DFT results

formula, space group, case, functional, remark, result
monoclinic BaI2·2H2O, #15, -, r²SCAN shifted to the HSE06 gap, -, direct absorption onset at α = 1 μm⁻¹ 4.94 eV; calculated absorption onset relative to the band gap 0.12 eV; direct absorption onset at α = 10 μm⁻¹ 5.49 eV; absorption coefficient at 589 nm from direct transitions 0.00 per μm; η_max of an ideal 0.5 μm thick solar cell (direct transitions only) 0.0 %
orthorhombic SrNb3O8, #38, -, DFT (r2SCAN), -, minimum plasma energy over polarizations 0.58 eV; intermediate principal plasma energy normalized to the largest 0.61; flat-surface absorptance averaged over the solar spectrum 72 %; daylight transmittance at a film thickness of 10 nm 96 %; plasmonic figure of merit −ε′/ε″ at 633 nm 0.00; reflectivity R(λ = 633 nm) 6 %
triclinic SrCa3Ni, #2, -, r²SCAN+rVV10, -, DOS at the Fermi level 0.76 per eV per atom
BaTa2O6, P-31m, "interstitial Ba, in the growth that favours it most", r²SCAN with HSE06 band edges, further charges may be stable, formation energy at the VBM for charge state +2 -4.83 eV; formation energy at the VBM for charge state 0 4.86 eV
trigonal Si3N4(10-10) on YCrO3(001), -, -, r²SCAN+rVV10, -, W_sep 4.32 J m⁻²; closest atomic contact across the interface 1.67 Å; interface dipole 3.25 eV
4Hb-TaSe2, P63/mmc, -, r²SCAN+rVV10, -, C11 161 GPa; C12 43.2 GPa; C13 11.8 GPa; C33 43.9 GPa; C44 14.1 GPa
orthorhombic MnFe2F8, #65, -, r²SCAN+U, -, volume per atom 13.5 Å3/atom
CsCl-type FeSi, -, +2% biaxial strain in the (001) plane, HISS, -, volume per atom 10.0 Å3/atom
"La–Al–O glass (20 at.% La, 20 at.% Al and 60 at.% O)", -, "P_Al, mean over sites", hybrid DFT (HSE06), this method failed its lab check; a learned potential made the glass, acceptor ionization energy (0/-) 4.92 eV; acceptor level (0/-) below E_c 0.35 eV; transition level (2+/0) above E_v 3.67 eV; transition level (2+/0) below E_c 1.60 eV
C12H12I2N2Zn, C2/c, -, r²SCAN+rVV10 shifted to the HSE06 gap, -, refractive index at 589 nm for light polarized at 16° to a 1.75; b-axis refractive index at 589 nm 1.98; refractive index at 589 nm at 31° to the c axis 2.08
hexagonal CaNiO3, #186, -, DFT (r2SCAN), -, electron band mass 2.16 mₑ
orthorhombic CaTi2O4, #63, "Ga_Ti, 1 in 12", DFT (r2SCAN), -, unit-cell parameter a 3.080 Å; unit-cell parameter b 9.698 Å; lattice constant c 9.993 Å; mean dopant-site bond length (CN = 6) 2.010 Å; relative change in volume per atom -0.184 %